Formula	Space group	System	Method	Seebeck coefficient at 300 K (doping 1e+18 per cm³) [μV/K]	Seebeck coefficient at 300 K (doping 1e+19 per cm³) [μV/K]	Seebeck coefficient at 300 K (doping 1e+20 per cm³) [μV/K]	Seebeck coefficient at 300 K (doping 1e+21 per cm³) [μV/K]
ScNbSi2O8	I-4m2, no. 119	hole carriers	r2SCAN+SOC	639	441	246	87